First-principles data

Compound, Space group, Method, Result
CaRh2P2, I4/mmm, r²SCAN, "electrons per atom (filled shells, Rh 4d) 8.4; band centre from the Fermi level (filled shells, Rh 4d) -3.46 eV; electrons per atom (filled shells, P 3p) 3.7; band centre from the Fermi level (filled shells, P 3p) -5.25 eV"
Mg2Cu4Zn3, C2/m, r²SCAN, "electrons per atom (filled shells, Cu 3d) 9.8; band centre from the Fermi level (filled shells, Cu 3d) -3.25 eV; electrons per atom (filled shells, Zn 3d) 10; band centre from the Fermi level (filled shells, Zn 3d) -7.73 eV"
Ba2CsO6Re, R-3, r²SCAN, "electrons per atom (filled shells, O 2p) 5.1; band centre from the valence band top (filled shells, O 2p) -1.89 eV"
GaMnZr, Amm2, r²SCAN, "electrons per atom (filled shells, Zr 4d) 3.1; band centre from the Fermi level (filled shells, Zr 4d) -1.74 eV; electrons per atom (filled shells, Mn 3d) 5.6; band centre from the Fermi level (filled shells, Mn 3d) -2.64 eV; electrons per atom (filled shells, Ga 4s) 1.1; band centre from the Fermi level (filled shells, Ga 4s) -7.06 eV"
CaY3Mg6, P21/m, r²SCAN, "electrons per atom (filled shells, Y 4d) 2.6; band centre from the Fermi level (filled shells, Y 4d) -1.12 eV"
Cu3PdZn6, P21/m, r²SCAN, "electrons per atom (filled shells, Pd 4d) 9.6; band centre from the Fermi level (filled shells, Pd 4d) -3.43 eV; electrons per atom (filled shells, Cu 3d) 9.8; band centre from the Fermi level (filled shells, Cu 3d) -3.46 eV; electrons per atom (filled shells, Zn 3d) 10; band centre from the Fermi level (filled shells, Zn 3d) -7.80 eV"
RbAuI2Cl2, P21/c, r²SCAN+rVV10, "electrons per atom (filled shells, Cl 3p) 5.5; band centre from the valence band top (filled shells, Cl 3p) -2.16 eV"
Ba2Ca2BiAsO, I4mm, r²SCAN+rVV10, "electrons per atom (filled shells, Ba 5p) 6.0; band centre from the valence band top (filled shells, Ba 5p) -13.40 eV; electrons per atom (filled shells, Bi 6s) 1.8; band centre from the valence band top (filled shells, Bi 6s) -9.76 eV; electrons per atom (filled shells, Bi 6p) 4.9; band centre from the valence band top (filled shells, Bi 6p) -1.23 eV"
FeMo5V6, Immm, r²SCAN, "electrons per atom (filled shells, V 3d) 3.9; band centre from the Fermi level (filled shells, V 3d) -1.76 eV; electrons per atom (filled shells, Mo 4d) 5.4; band centre from the Fermi level (filled shells, Mo 4d) -2.27 eV; electrons per atom (filled shells, Fe 3d) 6.7; band centre from the Fermi level (filled shells, Fe 3d) -2.40 eV"
PtRh9Ru2, P4/mmm, r²SCAN, "electrons per atom (filled shells, Ru 4d) 7.1; band centre from the Fermi level (filled shells, Ru 4d) -3.09 eV; electrons per atom (filled shells, Rh 4d) 8.1; band centre from the Fermi level (filled shells, Rh 4d) -3.20 eV; electrons per atom (filled shells, Pt 5d) 8.9; band centre from the Fermi level (filled shells, Pt 5d) -3.85 eV"
HgLaSi, Cmcm, r²SCAN, "electrons per atom (filled shells, La 5d) 2.4; band centre from the Fermi level (filled shells, La 5d) -2.53 eV; electrons per atom (filled shells, La 4f) 0.2; band centre from the Fermi level (filled shells, La 4f) -1.87 eV; electrons per atom (filled shells, Hg 5d) 9.9; band centre from the Fermi level (filled shells, Hg 5d) -7.73 eV"
Al2Ba2Sn2Sr, Immm, r²SCAN, "electrons per atom (filled shells, Sn 5p) 3.7; band centre from the Fermi level (filled shells, Sn 5p) -1.92 eV"
BiInS2, P21/m, r²SCAN+rVV10, "electrons per atom (filled shells, Bi 6s) 1.9; band centre from the valence band top (filled shells, Bi 6s) -10.69 eV; electrons per atom (filled shells, Bi 6p) 2.4; electrons per atom (filled shells, In 5s) 1.3; band centre from the valence band top (filled shells, In 5s) -4.63 eV; electrons per atom (filled shells, In 5p) 1.5"
Hf5FeRu4, P4/mmm, r²SCAN, "electrons per atom (filled shells, Hf 5d) 2.9; band centre from the Fermi level (filled shells, Hf 5d) -2.88 eV; electrons per atom (filled shells, Fe 3d) 6.9; band centre from the Fermi level (filled shells, Fe 3d) -1.64 eV; electrons per atom (filled shells, Ru 4d) 7.4; band centre from the Fermi level (filled shells, Ru 4d) -2.83 eV"
CoFeSb4O12, Cmmm, r²SCAN+U, "electrons per atom (filled shells, Co 3d) 7.2; band centre from the valence band top (filled shells, Co 3d) -3.27 eV; electrons per atom (filled shells, Fe 3d) 6.1; band centre from the valence band top (filled shells, Fe 3d) -3.11 eV; electrons per atom (filled shells, Sb 5s) 0.7; band centre from the valence band top (filled shells, Sb 5s) -10.17 eV"
AlBaPt2Sc, I-4m2, r²SCAN, "electrons per atom (filled shells, Ba 5p) 5.9; band centre from the Fermi level (filled shells, Ba 5p) -13.47 eV; electrons per atom (filled shells, Sc 3d) 1.8; band centre from the Fermi level (filled shells, Sc 3d) -2.90 eV; electrons per atom (filled shells, Pt 5d) 9.1; band centre from the Fermi level (filled shells, Pt 5d) -3.69 eV"
Al2Pt8Si, C2/m, r²SCAN, "electrons per atom (filled shells, Pt 5d) 9.0; band centre from the Fermi level (filled shells, Pt 5d) -3.48 eV; electrons per atom (filled shells, Al 3p) 2.2; band centre from the Fermi level (filled shells, Al 3p) -4.66 eV; electrons per atom (filled shells, Si 3p) 2.7; band centre from the Fermi level (filled shells, Si 3p) -5.40 eV"
Br5CuPuTl, C2/c, r²SCAN+U, "electrons per atom (filled shells, Tl 6s) 2.0; band centre from the valence band top (filled shells, Tl 6s) -4.64 eV; electrons per atom (filled shells, Tl 6p) 0.7; electrons per atom (filled shells, Cu 3d) 9.9; band centre from the valence band top (filled shells, Cu 3d) -0.46 eV; electrons per atom (filled shells, Pu 6d) 1.8"
C17H19ClN2Ti, P-1, r²SCAN+rVV10, "electrons per atom (filled shells, N 2p) 3.7; band centre from the valence band top (filled shells, N 2p) -3.50 eV; electrons per atom (filled shells, H 1s) 0.7; band centre from the valence band top (filled shells, H 1s) -5.23 eV; electrons per atom (filled shells, Ti 3d) 2.3; band centre from the valence band top (filled shells, Ti 3d) -2.38 eV"
C16H16, P21/c, r²SCAN+rVV10, "electrons per atom (filled shells, C 2p) 3.1; band centre from the valence band top (filled shells, C 2p) -5.74 eV; electrons per atom (filled shells, H 1s) 0.7; band centre from the valence band top (filled shells, H 1s) -5.86 eV"
La6Mg5Sn, Cmmm, r²SCAN, "electrons per atom (filled shells, Sn 5p) 3.0; band centre from the Fermi level (filled shells, Sn 5p) -1.80 eV"
Ba3Bi2SSr, Immm, r²SCAN+rVV10, "electrons per atom (filled shells, S 3p) 5.5; band centre from the valence band top (filled shells, S 3p) -3.43 eV"
CaEu2MoO6, P21/c, r²SCAN, "electrons per atom (filled shells, Eu 5d) 0.9; band centre from the Fermi level (filled shells, Eu 5d) -4.98 eV; electrons per atom (filled shells, Eu 4f) 6.7; band centre from the Fermi level (filled shells, Eu 4f) -0.33 eV; electrons per atom (filled shells, Mo 4d) 3.5; band centre from the Fermi level (filled shells, Mo 4d) -6.13 eV"
CsH5O8P2, P21/c, r²SCAN, "electrons per atom (filled shells, Cs 5p) 6.0; band centre from the valence band top (filled shells, Cs 5p) -5.43 eV; electrons per atom (filled shells, H 1s) 0.4; band centre from the valence band top (filled shells, H 1s) -7.28 eV; electrons per atom (filled shells, P 3p) 1.1; band centre from the valence band top (filled shells, P 3p) -5.13 eV"